Computed values

compound; symmetry; theory; isochoric heat capacity (50 K) [J/(mol K)]; isochoric heat capacity (100 K) [J/(mol K)]; isochoric heat capacity (200 K) [J/(mol K)]; isochoric heat capacity (298 K) [J/(mol K)]; isochoric heat capacity (600 K) [J/(mol K)]; isochoric heat capacity (1000 K) [J/(mol K)]
monoclinic La₂SiO₅; C2/c, #15; r2SCAN; 32.8; 73.6; 123.2; 150.4; 182.4; 192.8
rhombohedral RbEuO₂ (rubidium europium oxide); R-3m, #166; r2SCAN; 26.0; 52.8; 80.4; 90.0; 97.2; 98.8
triclinic AgB₂S₄O₁₆; P-1, #2; r2SCAN; 71; 140; 251; 334; 472; 531
rhombohedral CaAu₃Al₇ intermetallic; R-3c, #167; r2SCAN; 65; 151; 228; 252; 268; 272